PBEsol+DMFT gives CoNi (space group P4/nmm) a γ of 35.78 mJ/(mol K²).
DFT-r2SCAN gives ScPtAu2 (space group P4mm) an E above hull of 68 meV per atom, an E_coh of 4.91 eV/atom, a total DOS at the Fermi energy of 0.26 per eV per atom, a bare electronic specific heat coefficient γ of 2.44 mJ/(mol K²), a density of 14.98 g cm⁻³ and a DFT+SOC formation energy of -0.763 eV/atom.
DFT-r2SCAN gives Li4La3Ge4 (space group Immm) an E above hull of 0.0 meV per atom, an E_coh of 3.82 eV/atom, a total DOS at the Fermi energy of 0.28 per eV per atom, a bare electronic specific heat coefficient γ of 7.3 mJ/(mol K²) and a density of 5.15 g cm⁻³.
DFT-r2SCAN predicts that La2RhGa3 (space group Fmmm) has an E above hull of 77 meV per atom, an E_coh of 4.41 eV/atom, a total DOS at the Fermi energy of 0.67 per eV per atom, a bare electronic specific heat coefficient γ of 9.42 mJ/(mol K²) and a density of 7.01 g cm⁻³.
DFT-r2SCAN predicts that Nb6WPd (space group I4/mmm) has an E above hull of 63 meV per atom, an E_coh of 6.38 eV/atom, a total DOS at the Fermi energy of 0.71 per eV per atom, a bare electronic specific heat coefficient γ of 13.28 mJ/(mol K²), a density of 10.14 g cm⁻³ and a DFT+SOC formation energy of -0.047 eV/atom.
PBEsol+DMFT gives MoAu (space group Pmmn) (at the lattice parameters of TaAu) a γ of 4.876 mJ/(mol K²).
DFT-r2SCAN predicts that Hf2AlN MAX phase (space group P63/mmc) has a vibrational entropy at 50 K of 7.2 J/(mol K), a vibrational entropy at 100 K of 30.0 J/(mol K), a vibrational entropy at 200 K of 72.4 J/(mol K), a vibrational entropy at 298 K of 104.4 J/(mol K), a vibrational entropy at 600 K of 168.4 J/(mol K) and a vibrational entropy at 1000 K of 218.0 J/(mol K).
DFT-r2SCAN predicts that BaCuP (space group P63/mmc) has an E above hull of 0.0 meV per atom, an E_coh of 3.99 eV/atom, a total DOS at the Fermi energy of 0.08 per eV per atom, a bare electronic specific heat coefficient γ of 0.54 mJ/(mol K²) and a density of 5.51 g cm⁻³.
DFT-r2SCAN predicts that Rb8Au5Br (space group I-4) has an E above hull of 36 meV per atom, an E_coh of 2.23 eV/atom, a total DOS at the Fermi energy of 0.67 per eV per atom, a bare electronic specific heat coefficient γ of 22.1 mJ/(mol K²), a density of 5.23 g cm⁻³ and a DFT+SOC formation energy of -0.452 eV/atom.
DFT-r2SCAN gives Ru2Ga13 (space group P-1) an E above hull of 85 meV per atom, an E_coh of 3.43 eV/atom, a total DOS at the Fermi energy of 0.25 per eV per atom, a bare electronic specific heat coefficient γ of 8.7 mJ/(mol K²) and a density of 7.36 g cm⁻³.
DFT-r2SCAN gives Ba2Ca8Mg (space group P4/mmm) an E above hull of 83 meV per atom, an E_coh of 1.98 eV/atom, a total DOS at the Fermi energy of 0.92 per eV per atom, a bare electronic specific heat coefficient γ of 24.0 mJ/(mol K²) and a density of 2.00 g cm⁻³.
DFT-r2SCAN predicts that Ba4Ag6F19 (space group I23) has an E above hull of 31 meV per atom, an E_coh of 3.93 eV/atom, a total DOS at the Fermi energy of 0.23 per eV per atom, a bare electronic specific heat coefficient γ of 16.0 mJ/(mol K²) and a density of 5.63 g cm⁻³.